Simulation summary

Within PBEsol, harmonic, AgTlI2 (I4/mcm) (element: Tl) is found to have an upper bound over lower bound of the lowest phononic bandgap from DFT-PBEsol (taken as 1 without a gap) of 1, a ZPE (PBEsol) of 11.4 meV/atom, a S_vib (298 K, PBEsol) of 238.0 J/(mol K), a PBEsol harmonic phonon heat capacity CV at 298 K of 98.8 J/(mol K), an average Tl vibrational frequency (PBEsol) of 35 1/cm and a single-axis r.m.s. vibration amplitude of thallium at 298 K calculated with the PBEsol functional of 0.212 Å. ThPbF6 (P-6) (element: Th) was studied in PBEsol, harmonic, where its upper bound over lower bound of the lowest phononic bandgap from DFT-PBEsol (taken as 1 without a gap) equals 1.02, its ZPE (PBEsol) equals 40.1 meV/atom, its S_vib (298 K, PBEsol) equals 236.8 J/(mol K), its PBEsol harmonic phonon heat capacity CV at 298 K equals 179.2 J/(mol K), its average Th vibrational frequency (PBEsol) equals 127 1/cm and its single-axis r.m.s. vibration amplitude of thorium at 298 K calculated with the PBEsol functional equals 0.101 Å. Within PBEsol, harmonic, CuKS (Pnma) is found to have an upper bound over lower bound of the lowest phononic bandgap from DFT-PBEsol (taken as 1 without a gap) of 1.41, a ZPE (PBEsol) of 29.5 meV/atom and a S_vib (298 K, PBEsol) of 116.4 J/(mol K). Within PBEsol, harmonic, Al2YC2 (P-3m1) (element: Y) is found to have an upper bound over lower bound of the lowest phononic bandgap from DFT-PBEsol (taken as 1 without a gap) of 1.05, a ZPE (PBEsol) of 73.1 meV/atom, a S_vib (298 K, PBEsol) of 78.5 J/(mol K), an average Y vibrational frequency (PBEsol) of 175 1/cm, a PBEsol ⟨F⟩ of Y of 173 N/m and a single-axis r.m.s. vibration amplitude of yttrium at 0 K calculated with the PBEsol functional of 0.0341 Å. sodium lutetium tetrafluoride (NaLuF4) (I41/amd) was studied in PBEsol, harmonic, where its upper bound over lower bound of the lowest phononic bandgap from DFT-PBEsol (taken as 1 without a gap) equals 1, its ZPE (PBEsol) equals 45.2 meV/atom, its S_vib (298 K, PBEsol) equals 153.6 J/(mol K) and its PBEsol harmonic phonon heat capacity CV at 298 K equals 131.4 J/(mol K). potassium hexafluoroaurate(V) (KAuF6) (R-3) (element: K) was studied in PBEsol, harmonic, where its upper bound over lower bound of the lowest phononic bandgap from DFT-PBEsol (taken as 1 without a gap) equals 1.33, its ZPE (PBEsol) equals 48.9 meV/atom, its S_vib (298 K, PBEsol) equals 248.8 J/(mol K), its average K vibrational frequency (PBEsol) equals 84 1/cm, its PBEsol ⟨F⟩ of K equals 18 N/m and its single-axis r.m.s. vibration amplitude of potassium at 0 K calculated with the PBEsol functional equals 0.0761 Å. RhNbGe (Pnma) (element: Ge) was studied in PBEsol, harmonic, where its upper bound over lower bound of the lowest phononic bandgap from DFT-PBEsol (taken as 1 without a gap) equals 1.07, its ZPE (PBEsol) equals 35.1 meV/atom, its S_vib (298 K, PBEsol) equals 90.0 J/(mol K), its average Ge vibrational frequency (PBEsol) equals 221 1/cm, its PBEsol ⟨F⟩ of Ge equals 232 N/m and its single-axis r.m.s. vibration amplitude of germanium at 0 K calculated with the PBEsol functional equals 0.0356 Å. Pd2Ca2Li (Immm) was studied in PBEsol, harmonic, where its upper bound over lower bound of the lowest phononic bandgap from DFT-PBEsol (taken as 1 without a gap) equals 1.26, its ZPE (PBEsol) equals 31.0 meV/atom, its S_vib (298 K, PBEsol) equals 177.0 J/(mol K) and its PBEsol harmonic phonon heat capacity CV at 298 K equals 116.5 J/(mol K).